First-principles data

crystal & symmetry & functional & result \\
\hline
CaZn$_{2}$N$_{2}$ & P$\bar{3}$m1 & GGA-PBE & cell volume (Z = 1) 63.10 Å³ \\
Mo$_{2}$IrB$_{6}$ & Cmcm & r²SCAN & cell volume (Z = 4) 335.2 Å³ \\
ZnGaPS & R3m & r2SCAN+rVV10 & volume of the unit cell (hexagonal axes) 237.4 Å³; number of atoms in the cell 12 \\
LaCuTe2 & P3m1 & r2SCAN+rVV10 & volume of the conventional unit cell 120.8 Å³; number of formula units Z 1 \\